Simulation summary

When TlBiS2 (R-3m) is measured, the band gap is 0.4 eV.
Task: estimate the HSE06 result for thallium bismuth disulfide in R-3m.
Answer: calculated bandgap energy 0.92 eV

Task: estimate the r2SCAN result for TiFeRuIr in F-43m.
Answer: modulus of the Fe atomic spin moment with SO coupling 3.47 Bohr magnetons, modulus of the Ru atomic spin moment with SO coupling 0.77 Bohr magnetons, modulus of the Ir atomic spin moment with SO coupling 0.49 Bohr magnetons and net spin moment μ<sub>S</sub> from a spin-orbit calculation 4.74 μB per formula unit

Q: What does BEEF-vdW give for the point defect Sn<sub>Al</sub> in Co<sub>2</sub>NiAl in P4/mmm (1 of 8 replaced) (remark: doubtful: it includes the strain energy of another functional's geometry)?
A: The substitutional energy is 1.42 eV.

Task: estimate the MACE-MPA-0 (machine-learned potential) result for MgSc<sub>2</sub>O in R-3m.
Answer: lowest q = 0 optical phonon frequency ν<sub>opt</sub> (minus sign if imaginary) 136.1 1/cm